[DFT (r2SCAN)] tetragonal HfNbCu2Sn4 in P4mm, #99: reflectance (450 nm) = 53 %, reflectance (550 nm) = 57 %, reflectance (633 nm) = 56 %, reflectance (650 nm) = 57 %
[DFT (r2SCAN)] tetragonal LaYInAl in P4mm, #99: reflectance (450 nm) = 61 %, reflectance (550 nm) = 61 %, reflectance (633 nm) = 62 %, reflectance (650 nm) = 62 %